{"compound": "RbNa2BO3", "space_group": "Pmmn", "system": "point defect Pr_Na", "method": "HSE06 hybrid DFT", "remark": "further charges may be stable; 4f levels left out", "transition level above valence band (+2/+1) [eV]": 3.66, "transition level below conduction band (+2/+1) [eV]": 1.19, "transition level above valence band (+1/0) [eV]": 4.69}
{"compound": "Sr2SnS4", "space_group": "Ama2", "system": "point defect V_Sn", "method": "r2SCAN+rVV10 with HSE06 band edges", "remark": "further charges may be stable", "transition level above valence band (-2/-3) [eV]": 2.55, "transition level below conduction band (-2/-3) [eV]": 1.06, "transition level above valence band (-3/-4) [eV]": 2.71, "transition level below conduction band (-3/-4) [eV]": 0.90}
{"compound": "ZnTe", "system": "point defect V_Te", "method": "DD-RSH-CAM", "transition level above valence band (+2/0) [eV]": 1.07, "transition level below conduction band (+2/0) [eV]": 1.73}
{"compound": "Li6Ho(BO3)3", "space_group": "P2_1/c", "system": "point defect Be_B, site 4e at 0.41 0.64 0.34", "method": "r2SCAN with HSE06 band edges", "remark": "4f levels left out", "transition level above valence band (+1/0) [eV]": 0.50, "transition level below conduction band (+1/0) [eV]": 6.09, "transition level above valence band (0/-1) [eV]": 1.27, "transition level below conduction band (0/-1) [eV]": 5.32}
{"compound": "Ga7AlO12", "space_group": "P-1", "system": "Si on Ga's site, site 2i at 0.09 0.09 0.7", "method": "r2SCAN with HSE06 band edges", "transition level above valence band (+1/0) [eV]": 4.34, "transition level below conduction band (+1/0) [eV]": 0.03}
{"compound": "CuGeAsS", "space_group": "R3m", "system": "point defect As_S", "method": "r2SCAN with HSE06 band edges", "transition level above valence band (0/-1) [eV]": 0.13, "transition level below conduction band (0/-1) [eV]": 0.26}
{"compound": "half-Heusler HfNiSn", "system": "point defect V_Sn", "method": "r2SCAN with HSE06 band edges", "remark": "further charges may be stable", "transition level above valence band (+2/+1) [eV]": 0.02, "transition level below conduction band (+2/+1) [eV]": 0.44, "transition level above valence band (+1/0) [eV]": 0.22, "transition level below conduction band (+1/0) [eV]": 0.25}
{"compound": "β-TaON", "space_group": "P21/c", "system": "Ni on Ta's site", "method": "HSE06 hybrid DFT", "remark": "further charges may be stable", "transition level above valence band (+3/+2) [eV]": 0.56, "transition level below conduction band (+3/+2) [eV]": 2.59, "transition level above valence band (+2/+1) [eV]": 1.31, "transition level below conduction band (+2/+1) [eV]": 1.84, "transition level above valence band (+1/-2) [eV]": 1.55, "transition level below conduction band (+1/-2) [eV]": 1.60}